First-principles data

Calculations on Sr3IrC4 (C2/m) with r²SCAN yield an electrons per atom (filled shells, Ir 5d) of 8.3, a band centre from the Fermi level (filled shells, Ir 5d) of -2.61 eV, an electrons per atom (filled shells, C 2p) of 3.4 and a band centre from the Fermi level (filled shells, C 2p) of -4.98 eV.